Simulation summary

orthorhombic CdTe (No. 62) by r2SCAN+rVV10 → electron effective mass along the b axis 0.15 m_e, electron effective mass along the c axis 0.16 m_e, electron effective mass along the a axis 1.5 m_e; vs experiment: CdTe (phase not stated): electron mass 0.096 m_e (zone-centre band edge, estimated for 0 K); CdTe (zincblende, F-43m): electron mass 0.11 m_e (300 K)
orthorhombic YAl7N8 (No. 26) by HSE06 → computed band gap including spin-orbit coupling 4.41 eV
hexagonal MgSe (No. 176) by r2SCAN with spin–orbit coupling → electronic band gap at the r2SCAN+SOC level 3.48 eV; vs experiment: MgSe (zinc blende, F-43m): band gap 4.05 eV (300 K)
tetragonal ScHfRhGa (No. 99) by r2SCAN → PDOS(E_F) of scandium 3d orbitals per eV per atom of Sc 0.55, PDOS(E_F) of hafnium 5d orbitals per eV per atom of Hf 0.55, PDOS(E_F) of rhodium 4d orbitals per eV per atom of Rh 0.47, PDOS(E_F) of gallium 4s orbitals per eV per atom of Ga 0.043, PDOS(E_F) of gallium 4p orbitals per eV per atom of Ga 0.17
CoPdNi4 (P3m1), +2.4% uniaxial strain along [11-20] by r2SCAN+rVV10 → net magnetic moment μ 0.86 μB/atom
6H-RbMgCl3 (P63/mmc) by r2SCAN+rVV10 → average electron effective mass 0.45 m_e
triclinic C6H14I4N2O2Zn (No. 2) by r2SCAN+rVV10 → average Bader charge of N -1.18 e, average Bader charge of H 0.41 e, average Bader charge of Zn 0.80 e, average Bader charge of C 0.09 e, average Bader charge of O -1.23 e, average Bader charge of I -0.57 e
monoclinic Sc6SbAs3S2 (No. 12) by r2SCAN → mean atoms-in-molecules (AIM) basin volume for Sc 11.2 Å³, mean atoms-in-molecules (AIM) basin volume for Sb 34.3 Å³, mean atoms-in-molecules (AIM) basin volume for As 29.8 Å³, mean atoms-in-molecules (AIM) basin volume for S 27.2 Å³
CuNbO3 (C2/m), holes by HSE06 with spin–orbit coupling (remark: The holes are so heavy that they may hop rather than move in bands, which the calculation assumes) → maximum PF/τ at 300 K 5.8 ×10¹⁰ W/(m K² s), maximum PF/τ at 600 K 6.4 ×10¹⁰ W/(m K² s), maximum PF/τ at 900 K 6.4 ×10¹⁰ W/(m K² s)
orthorhombic Y3Si4 (No. 63), Ga-on-Si substitution (Ga_Si) (next to 2 Si), 1/16 substitution by r2SCAN → DOS near E_F (about ±0.4 eV) 0.376 states/eV per atom
tetragonal Mg5Zr3 (No. 123) by r2SCAN (remark: metallic, and in good metals electrons carry most of the heat) → bulk/shear modulus ratio 1.64, longitudinal speed of sound 5.29 km s⁻¹, transverse sound velocity 3.07 km s⁻¹, average speed of sound 3.40 km s⁻¹, Debye temperature θ_D 358 K, κ_L,min 0.79 W m-1 K-1
triclinic Fe2CrSe4 (No. 2) by r2SCAN → electric field gradient V_zz at Fe 4.99 ×10²¹ V/m², asymmetry parameter of the electric field gradient at Fe 0.95, electric field gradient V_zz at Cr 1.59 ×10²¹ V/m², asymmetry parameter of the electric field gradient at Cr 0.21, absolute value of eQV_zz/h at the chromium nucleus 5.78 MHz, Cr NQR frequency ν_NQR (highest line) 2.91 MHz